Task: estimate the DFT (r2SCAN) result for Ba2CaCuGa2F14 in C2/c, No. 15.
Answer: elastic modulus c46 0.8 GPa

Task: estimate the r²SCAN+rVV10 result for C16H14N2O5 in P-1, No. 2.
Answer: heat of formation -0.1 eV/atom

Q: What does DFT (r2SCAN) give for In2TiO5 (indium titanate) in Pnma, No. 62?
A: The m*h,a is 3.4 mₑ, the hole effective mass along the b axis is 4.5 mₑ and the effective mass of holes in the c direction is 18 mₑ.

Task: estimate the r²SCAN with HSE06 band edges result for PdGa5 on ZnO(10-10) (remark: this method failed its lab check).
Answer: φBn 0.00 eV and φBp 2.50 eV

Q: What does DFT (r2SCAN) give for Si on Zr's site next to a vacancy of O in monoclinic ZrO2 in P21/c?
A: The metastable trap level Et − Ev (2+/1+) is 3.41 eV and the metastable trap level Et − Ev (1+/0) is 3.24 eV.

Q: What does DFT (r2SCAN) give for Ca3Pa2ZrN6 in C2/m, No. 12?
A: The average Ca Bader charge is 1.40 e, the average Pa Bader charge is 2.34 e, the average Zr Bader charge is 2.12 e and the average N Bader charge is -1.83 e.

Q: What does r²SCAN+rVV10 give for Na2PbGeTe2Se2 in Fmm2, No. 42?
A: The atomic volume is 28 Å^3/atom.

Task: estimate the DFT (r2SCAN) result for YBe13 in Fm-3c.
Answer: heat of formation -0.2 eV/atom

Q: What does DFT (r2SCAN) give for AgAu in I4_1/amd, No. 141?
A: The ⟨V_Bader⟩(Ag) is 15.8 Å³ and the ⟨V_Bader⟩(Au) is 19.0 Å³.

Task: estimate the r²SCAN+rVV10 result for Dy(H2PO2)3 in C2/m (remark: 4f levels left out).
Answer: theoretical E_gap 5.6 eV

Q: What does DFT-PBEsol give for KYNiCl6 in P312, No. 149?
A: The arithmetic mean of the Voigt and Reuss shear moduli is 7.86 GPa, the aggregate Young's modulus Y (VRH) is 20.68 GPa, the elastic stiffness c11 is 39.36 GPa, the elastic stiffness c12 is 18.57 GPa, the elastic stiffness c13 is 13.13 GPa and the elastic stiffness c33 is 17.89 GPa.

Task: estimate the hybrid DFT (HSE06) result for the silicon–boron complex (Si_i–B_Si) in Si (elemental silicon).
Answer: pair binding energy (Fermi energy at the valence band edge, > 0 is attractive) 1.13 eV, pair binding energy (Fermi energy at mid-gap, > 0 is attractive) 1.13 eV, pair binding energy (Fermi energy at the conduction band edge, > 0 is attractive) 0.61 eV and pair binding energy (neutral defects, > 0 is attractive) 1.45 eV

Q: What does DFT (r2SCAN) give for Y11In9Ga4 in Cmmm, No. 65?
A: The minimum indium–gallium bond distance d_min is 2.87 angstrom, the minimum yttrium–gallium bond distance d_min is 2.97 angstrom and the minimum yttrium–indium bond distance d_min is 3.23 angstrom.

Q: What does r²SCAN+rVV10 give for C15H8O4 in P-1, No. 2?
A: The effective electron mass along b* is 1.7 mₑ, the effective mass mn* for electrons 3° away from the a axis is 2.2 mₑ and the conduction-band effective mass at 2° from the normal to the (001) plane is 28 mₑ.

Q: What does r²SCAN+rVV10 give for In2GaAlTe4 in C2?
A: The splitting of the top two valence bands is 0.09 eV.

Q: What does DFT (r2SCAN) give for CaLa2YS4 in P2/m, No. 10?
A: The elastic modulus c11 is 139 GPa, the elastic modulus c12 is 40.6 GPa, the elastic modulus c13 is 62.5 GPa, the elastic modulus c22 is 138 GPa, the elastic modulus c23 is 62.7 GPa and the elastic modulus c33 is 121 GPa.

Q: What does DFT (r2SCAN) give for MnFe4Al3 in P4/mmm, No. 123?
A: The average Mn Bader charge is 0.26 e, the average Fe Bader charge is -0.80 e and the average Al Bader charge is 0.98 e.

Q: What does DFT (r2SCAN) give for SrPdPtAl5 in Imm2, No. 44?
A: The interband part of Im ε(ω) at a photon energy of 3 eV is 13 and the interband part of Im ε(ω) at a photon energy of 5 eV is 6.4.

Q: What does DFT (r2SCAN) give for La2AgAu2 in P4/mbm, No. 127?
A: The bulk elastic modulus is 71 GPa.

Task: estimate the DFT (r2SCAN) result for Ni2Au2In in P4/mbm, No. 127.
Answer: N(EF) with SOC 0.46 per eV per atom

Task: estimate the r²SCAN+rVV10 result for Hf0.54Si0.33Al0.13Ox glass (remark: a learned potential made the glass; this method failed its lab check; its conductivities tend to be low).
Answer: κ at 300 K in the Allen-Feldman model 0.633 W m-1 K-1 and thermal diffusivity at 300 K 0.295 mm²/s

Task: estimate the r²SCAN+rVV10 result for Ta0.31Ti0.31Bi0.17Te0.21Ox glass (remark: a learned potential made the glass).
Answer: harmonic specific heat at 500 K 0.409 J/(g K) and harmonic specific heat at 600 K 0.423 J/(g K)

Task: estimate the r²SCAN shifted to the HSE06 gap + SOC result for Cs2YbCl4 in I4/mmm, No. 139.
Answer: theoretical absorption onset energy minus bandgap 0.28 eV, direct absorption edge (α = 10 μm⁻¹) 3.50 eV, direct-transition absorption coefficient α(589 nm) 0.00 per μm and limiting efficiency of a 0.5-micrometre-thick solar cell based on the direct absorption spectrum 10.6 %

Q: What does DFT (r2SCAN) give for the (100) face of FrNa2AsS4 in I-42m, No. 121 (3.6 Å film)?
A: The surface energy γ is 0.3 J m-2.

Task: estimate the DFT (r2SCAN) result for the (100) face of spinel Lu2CdSe4.
Answer: surface energy γ 0.6 J m-2

Q: What does DFT-PBEsol give for HfTiGe4 in Amm2 (+1.2% biaxial strain in the (001) plane)?
A: The min. optical phonon freq. at Γ (imag. as negative) is 90.16 cm⁻¹.

Task: estimate the hybrid DFT (HSE06) result for ZnP2I in P2_1/c, No. 14.
Answer: theoretical E_gap 2.2 eV

Task: estimate the PBEsol+DMFT result for ordered Co2FeSi0.25Ge0.75 in Pm-3m, No. 221.
Answer: maximum PM-phase persistent d-shell moment 2.663 μ_B and maximum equal-time d-shell moment 2.845 μ_B

Q: What does r²SCAN with HSE06 band edges give for a magnesium dopant on an indium site (Mg_In) in ordered In1.5Al0.5O3 in R-3, No. 148?
A: The photoluminescence linewidth at 300 K for recombination of a conduction-band electron with the defect in charge state 0 is 0.65 eV.

Task: estimate the r²SCAN + SOC result for Ag2ScGaSe4 in I-4.
Answer: magnitude of the valence-band spin splitting 41 meV and spin splitting ΔCB 0.00 meV

Q: What does DFT-PBEsol give for B2PSb in R3m, No. 160?
A: The min. optical phonon freq. at Γ (imag. as negative) is 147.1 cm⁻¹, the isotropic average of the lattice thermal conductivity tensor at 300 K is 161.3 W m-1 K-1, the κL (⊥ c, 300 K) is 177.6 W m-1 K-1, the c-axis κ_lat at 300 K is 128.7 W m-1 K-1 and the κl,avg (300 K, no isotope scattering) is 201.4 W m-1 K-1.

Task: estimate the r²SCAN+U shifted to the HSE06 gap result for Ba2Sr6MnTi7O24 in Cmm2, No. 35.
Answer: refractive index n (λ → ∞) 2.25, ε∞ 5.04, optical constant n at 589 nm 2.34, Δn(λ → ∞) 0.003, birefringence (λ = 589 nm) 0.005 and νd 17